Simulation summary

According to rVV10, Pt$_{3}$Se$_{4}$Te$_{2}$ in P$\bar{3}$m1 has a V/N of 23.5 Å³ per atom.
According to r2SCAN meta-GGA, the Th-Os-Ga compound Th$_{2}$OsGa in Fm$\bar{3}$m has a volumetric mass density of 12.68 g/cm^3, a signed distance to the hull of all other phases (positive above) of 302 meV/atom, an atomization energy per atom of 5.91 eV/atom and an electronic density of states at the Fermi level N(E$_{F}$) of 1.19 per eV per atom.
According to r2SCAN meta-GGA, tantalum ruthenium germanide (Ta$_{3}$Ru$_{4}$Ge) in Pmmm has a perceptual lightness L* of 79, a CIELAB red-green coordinate a* of -1, a color parameter b* of -1 and a chroma (C*$_{ab}$) of 2.
At the r2SCAN meta-GGA level, the Sr-Sc-Pd compound SrScPd$_{2}$ in P4/mmm shows a theoretical bandgap of 0.00 eV.
According to PET-OMat-S (machine-learned potential), scandium gold tin sulfide (ScAuSnS$_{3}$) in Cmcm has a bulk elastic modulus of 46 GPa.
At the r2SCAN meta-GGA level, scandium gallium oxide (ScGaO$_{3}$) in P6$_{3}$/mmc shows an electron Fröhlich parameter α$_{e}$ of 1.72, an electron polaron binding energy of 127 meV, a polaron effective mass m*$_{p}$ (electron) of 0.55 m₀, a hole–LO-phonon Fröhlich coupling α$_{h}$ of 2.97, a h⁺ polaron binding energy of 223 meV and a h⁺ polaron eff. mass of 2.2 m₀.
At the r2SCAN meta-GGA level, Zn$_{3}$Cd$_{3}$SeTe$_{5}$ in P3m1 (at 1.5 GPa) (remark: without LO-TO splitting) shows a highest optical phonon frequency at Γ of 225 cm^-1.
According to HSE06 hybrid DFT, hafnium tin oxide (HfSnO$_{4}$) in Cmmm has a theoretical bandgap of 4.15 eV.
According to r2SCAN meta-GGA, the Ca-Au-Al compound CaAuAl$_{4}$ in Cmcm has a density of states at the Fermi energy of 0.24 per eV per atom.
At the HSE06 hybrid DFT level, hafnium(III) bromide (HfBr$_{3}$) in P6$_{3}$/mcm shows a bandgap calculated with spin–orbit coupling (SOC) of 0.00 eV.
According to r2SCAN meta-GGA, the Sc-Rh-Ag compound Sc$_{8}$RhAg$_{2}$ in C2/m has a density of states at the Fermi energy of 0.48 per eV per atom.
According to r2SCAN meta-GGA, nickel gallium bismuth arsenide (Ni$_{7}$GaBi$_{2}$As$_{2}$) in I4/mmm has an interband imaginary permittivity ε″ at 3 eV of 10 and an interband imaginary permittivity ε″ at 5 eV of 6.6.